rev-vdW-DF2 run on LiBrO3·H2O [Cm] finished: conventional cell volume = 178.6 Å³, number of formula units Z = 2
PET-OMAD-S+D3(BJ) (machine-learned potential) run on W4Se5S3 [Cm] finished: conventional cell volume = 432.4 Å³, number of atoms in the cell = 24, volume per atom = 18.02 Å³
r2SCAN meta-GGA run on RhCoHgAl [F-43m] (remark: doubtful: the cells may be in different spin or electronic states, so their differences needn't come from the stated change) finished: volume of the unit cell (16 atoms) = 237.9 Å³
DFT (PBEsol) run on CrFeB2 [Amm2] finished: unit cell volume (Z = 2) = 64.17 Å³
r2SCAN+rVV10 run on Ba11Te9F4 [R-3m] finished: unit cell volume (hexagonal axes) = 2704 Å³, number of formula units Z = 3
HSEsol run on Tl2TeS2 [Cmc21] finished: unit cell volume (Z = 4) = 559.2 Å³, volume per atom = 27.96 Å³
r2SCAN meta-GGA run on Ag2HgPbS2Te2 [C2] finished: unit cell volume = 475.2 Å³, number of formula units Z = 2, volume per atom = 29.70 Å³
DFT (PBE) run on Cs5Sr2Sb3 [I4/mmm] finished: volume of the unit cell (20 atoms) = 1004 Å³